Computed values

C49 hafnium disilicide (Cmcm), chlorine interstitial (Cl$_{i}$) by r²SCAN => volume occupied by a single inserted Cl atom 25.6 Å3, change in total magnetic moment of the cell on adding one Cl atom 0.00 Bohr magnetons